compound & space group & functional & width of the photon-energy range with hyperbolic dispersion [eV] & mean imaginary part of the interband dielectric function from 800 to 2500 nm \\
\hline
La$_{2}$Au$_{3}$SnGe$_{4}$ & P$\bar{4}$m2 & r2SCAN & 0.00 & 40 \\
Ba2Ag4Zn3In & P-4m2 & r2SCAN & 0.00 & 42 \\
Mg3Pd2In2 & R-3m & r2SCAN & 0.00 & 23 \\
La$_{2}$RhZn$_{3}$ & Pmm2 & r2SCAN & 0.00 & 54 \\
Mg$_{5}$Pd$_{2}$Zn$_{5}$ & Immm & r2SCAN & 0.00 & 45 \\
Sc$_{5}$P$_{4}$O & I4 & r2SCAN & 0.00 & 6.5 \\
EuCd(OH)$_{2}$Cl$_{2}$ & P3m1 & r2SCAN & 0.00 & 1.2 \\
CaAu$_{4}$Si$_{2}$ & Cmmm & r2SCAN & 0.00 & 19 \\